{"compound": "monoclinic La(SO4)Br", "space_group": "#12", "method": "DFT (r2SCAN)", "Br 4p orbital occupancy per atom": 5.4, "bromine 4p band centre (filled states only, valence band top at zero) [eV]": -1.42, "O 2p orbital occupancy per atom": 4.8, "oxygen 2p band centre (filled states only, valence band top at zero) [eV]": -4.59}
{"compound": "monoclinic Y4Sb2TeSe", "space_group": "#10", "method": "r2SCAN+rVV10", "Y 4d orbital occupancy per atom": 2.1, "EF-referenced center of mass of the occupied Y 4d partial DOS [eV]": -3.41, "Sb 5s orbital occupancy per atom": 1.5, "EF-referenced center of mass of the occupied Sb 5s partial DOS [eV]": -9.99, "Sb 5p orbital occupancy per atom": 3.9, "EF-referenced center of mass of the occupied Sb 5p partial DOS [eV]": -3.05}
{"compound": "orthorhombic In5P3S3", "space_group": "#25", "method": "r2SCAN+rVV10", "In 5s orbital occupancy per atom": 1.0, "indium 5s band centre (filled states only, valence band top at zero) [eV]": -6.19, "In 5p orbital occupancy per atom": 1.6, "P 3p orbital occupancy per atom": 3.9, "phosphorus 3p band centre (filled states only, valence band top at zero) [eV]": -2.66, "S 3p orbital occupancy per atom": 4.6}
{"compound": "paraelectric hexagonal YMnO3", "space_group": "P63/mmc", "method": "r2SCAN+U", "Y 4d orbital occupancy per atom": 1.1, "yttrium 4d band centre (filled states only, valence band top at zero) [eV]": -3.72, "Mn 3d orbital occupancy per atom": 4.9, "manganese 3d band centre (filled states only, valence band top at zero) [eV]": -3.47, "O 2p orbital occupancy per atom": 5.0, "oxygen 2p band centre (filled states only, valence band top at zero) [eV]": -3.05}